We ran DFT (r2SCAN) on Dy2GeO5 in C2/c (remark: 4f levels left out) and found that its formation energy relative to the convex hull is 2 meV/atom and its crystallographic density D_x is 7.09 g/cm³.

We ran DFT (r2SCAN) on FrSb(AsO4)2 in P-3 and found that its formation energy relative to the convex hull is 0.0 meV/atom, its crystallographic density D_x is 4.93 g/cm³ and its spin-orbit-corrected formation energy per atom is -1.519 eV per atom.

When C11H13ON4Cl in P1 is calculated with r²SCAN+rVV10, the formation energy relative to the convex hull is 285 meV/atom, the cohesive energy is 4.70 eV per atom and the crystallographic density D_x is 1.52 g/cm³.

We ran r²SCAN+U on K3CuCd2F9 in C2/m and found that its formation energy relative to the convex hull is 21 meV/atom and its crystallographic density D_x is 4.16 g/cm³.

When Li2SrNpF8 in C2 is calculated with DFT (r2SCAN), the formation energy relative to the convex hull is 8 meV/atom, the cohesive energy is 5.17 eV per atom, the crystallographic density D_x is 5.18 g/cm³ and the spin-orbit-corrected formation energy per atom is -3.804 eV per atom.

When Ce(IO3)3 in P21/c is calculated with DFT (r2SCAN), the formation energy relative to the convex hull is 19 meV/atom, the cohesive energy is 3.61 eV per atom, the crystallographic density D_x is 5.38 g/cm³ and the spin-orbit-corrected formation energy per atom is -1.029 eV per atom. As measured, Ce(IO3)3 (phase not stated) has a density of 5.35 g/cm³ (calculated X-ray density) and a formation enthalpy of -332 kcal/mol (298 K).

We ran r²SCAN+rVV10 on LiTlIn2I4 in P2/m and found that its formation energy relative to the convex hull is 71 meV/atom, its cohesive energy is 2.60 eV per atom, its crystallographic density D_x is 5.19 g/cm³ and its spin-orbit-corrected formation energy per atom is -0.680 eV per atom.

We ran r²SCAN+rVV10 on HfP2S7 in Fddd and found that its formation energy relative to the convex hull is 0.0 meV/atom, its cohesive energy is 4.25 eV per atom, its crystallographic density D_x is 3.25 g/cm³ and its spin-orbit-corrected formation energy per atom is -0.719 eV per atom.

When Na3MnH8 in I-42m is calculated with DFT (r2SCAN), the formation energy relative to the convex hull is 4 meV/atom, the cohesive energy is 2.27 eV per atom and the crystallographic density D_x is 2.08 g/cm³.

When Ca2PaN3 in Immm is calculated with DFT (r2SCAN), the formation energy relative to the convex hull is 20 meV/atom, the cohesive energy is 5.81 eV per atom, the crystallographic density D_x is 6.44 g/cm³ and the spin-orbit-corrected formation energy per atom is -1.673 eV per atom.

When Fr2TlAs in Amm2 is calculated with r²SCAN+rVV10, the formation energy relative to the convex hull is 8 meV/atom, the crystallographic density D_x is 6.79 g/cm³ and the spin-orbit-corrected formation energy per atom is -0.403 eV per atom.

When ordered Rb0.5Na0.5PbAs in P3m1 is calculated with r²SCAN+rVV10, the formation energy relative to the convex hull is 3 meV/atom, the cohesive energy is 2.79 eV per atom, the crystallographic density D_x is 5.97 g/cm³ and the spin-orbit-corrected formation energy per atom is -0.390 eV per atom.

When NaAgFeBr5 in C2/c is calculated with r²SCAN+U+rVV10, the formation energy relative to the convex hull is 60 meV/atom and the crystallographic density D_x is 4.08 g/cm³.

We ran DFT (r2SCAN) on Sr3Y(BO3)3 in R-3 and found that its formation energy relative to the convex hull is 7 meV/atom, its cohesive energy is 6.53 eV per atom and its crystallographic density D_x is 4.23 g/cm³.

When RbAgScBr5 in C2/c is calculated with r²SCAN+rVV10, the formation energy relative to the convex hull is 52 meV/atom, the cohesive energy is 3.51 eV per atom and the crystallographic density D_x is 4.14 g/cm³.

When Na2Ba4Tc2O11 in Amm2 is calculated with DFT (r2SCAN), the formation energy relative to the convex hull is 0.0 meV/atom, the cohesive energy is 5.22 eV per atom and the crystallographic density D_x is 5.51 g/cm³.